Calculated properties

Formula & Space group & Functional & Mean distance from the Nb site to its 11 nearest neighbours [Å] \\
\hline
Zr2Nb2Si3Ge & Pm & PBE & 2.937 \\